Simulation summary

We ran r²SCAN on Ba3Pt8Cu [R3m] and found that its unit cell volume (hexagonal axes) is 729.4 Å³, its number of atoms in the cell is 36 and its volume per atom is 20.26 Å³.

We ran GGA-PBE on tetragonal InAuO [P4/mmm] (remark: doubtful: it relaxed to a cell whose proportions differ from the given one's by over 8%) and found that its unit cell volume (Z = 1) is 55.28 Å³.

When Mg4SnGeSi2N8 [P1] is calculated with GGA-PBEsol, the unit cell volume is 187.3 Å³, the number of formula units Z is 1 and the volume per atom is 11.71 Å³.

We ran Stillinger-Weber (force field) on HgZnTe2 [P-4m2] and found that its unit cell volume (4 atoms) is 123.7 Å³.

We ran GGA-PBE on MnPtTe2 [P-3m1] and found that its unit cell volume (Z = 1) is 89.27 Å³.

We ran r²SCAN+rVV10 on monoclinic TaSiCl8 [C2/m] and found that its unit cell volume (40 atoms) is 1064 Å³.

When Heusler ScPd2In [Fm-3m] is calculated with PET-OMAD-S (machine-learned potential), the unit cell volume (16 atoms) is 272.4 Å³ and the volume per atom is 17.03 Å³.

When monoclinic CeBiBr6 [C2/m] is calculated with r²SCAN+rVV10, the unit cell volume (16 atoms) is 568.8 Å³.

We ran r²SCAN+rVV10 on monoclinic AgCuSe2 [C2/m] and found that its unit cell volume (Z = 2) is 159.4 Å³ and its volume per atom is 19.93 Å³.

When tetragonal TiTaCoAl5 [P4/mmm] is calculated with r²SCAN, the unit cell volume (Z = 1) is 119.2 Å³.

When rhombohedral Lu2Te3 [R-3m] is calculated with r²SCANh, the unit cell volume (hexagonal axes) is 513.4 Å³ and the number of atoms in the cell is 15.

When orthorhombic KAuSe [Cmcm] is calculated with GGA-PBEsol, the unit cell volume is 350.0 Å³ and the number of formula units Z is 4.

When rutile-type IrO2 is calculated with r²SCAN, the unit cell volume (6 atoms) is 63.68 Å³.

When In4Se3S [Pm-3m] is calculated with BLYP, the unit cell volume is 219.5 Å³ and the number of formula units Z is 1.

We ran HSE on hexagonal SrCaPt6Ga4 [P6/mmm] and found that its unit cell volume is 217.5 Å³, its number of atoms in the cell is 12 and its volume per atom is 18.12 Å³.

We ran HSE on monoclinic MnWO4 [P2/c] and found that its unit cell volume is 139.1 Å³ and its number of formula units Z is 2.

We ran r²SCAN on orthorhombic Sr2LaMoO5N [Cmc21] and found that its unit cell volume (40 atoms) is 682.0 Å³.

When triclinic Y2Be2(BO3)3(OH)·H2O [P1] is calculated with r²SCAN+rVV10, the unit cell volume (21 atoms) is 204.5 Å³ and the volume per atom is 9.740 Å³.

When rock salt ThN is calculated with DFT-LDA, the unit cell volume (8 atoms) is 133.2 Å³.

We ran SevenNet-0 (machine-learned potential) on orthorhombic VNi2 [Cmcm] and found that its unit cell volume (Z = 4) is 136.5 Å³.

We ran r²SCAN on hexagonal ScZn2 [P63/mmc] and found that its unit cell volume is 198.3 Å³, its number of atoms in the cell is 12 and its volume per atom is 16.52 Å³.

When tetragonal Hf4MoGe3 [I4/mcm] is calculated with PET-OMAD-S (machine-learned potential), the unit cell volume (Z = 4) is 559.5 Å³ and the volume per atom is 17.48 Å³.

When tetragonal Hf3Si2 [P4/mbm] is calculated with r²SCAN, the unit cell volume is 179.3 Å³, the number of formula units Z is 2 and the volume per atom is 17.93 Å³.

We ran PET-OMat-S+D3(BJ) (machine-learned potential) on C18H12N2O2 [C2] and found that its unit cell volume is 681.6 Å³, its number of formula units Z is 2 and its volume per atom is 10.02 Å³.

When TiPdGe [P-62m] is calculated with vdW-DF3-opt2, the unit cell volume is 139.4 Å³ and the number of formula units Z is 3.

When Rb2Mg3PaF12 [R-3m] is calculated with r²SCAN, the unit cell volume (hexagonal axes) is 786.8 Å³ and the number of formula units Z is 3.

We ran GGA-PBEsol on orthorhombic ZnCdSeTe [Pmm2] and found that its unit cell volume is 333.9 Å³, its number of formula units Z is 3 and its volume per atom is 27.83 Å³.

When InSnO3 [P-31m] is calculated with GGA-PBEsol, the unit cell volume (Z = 2) is 171.5 Å³.

We ran GGA-PBEsol on orthorhombic HfTiN [Pmn21] and found that its unit cell volume (6 atoms) is 81.80 Å³ and its volume per atom is 13.63 Å³.

We ran r²SCAN+rVV10 on triclinic C18H13Cl2NO3 [P-1] and found that its unit cell volume (74 atoms) is 762.9 Å³ and its volume per atom is 10.31 Å³.

When Ti2Mo3Ni [Cm] is calculated with MACE-MPA-0 (machine-learned potential), the unit cell volume is 183.1 Å³ and the number of formula units Z is 2.

We ran r²SCAN+rVV10 on CsSn2Br5 [I4/mcm] and found that its unit cell volume is 1081 Å³, its number of formula units Z is 4 and its volume per atom is 33.78 Å³.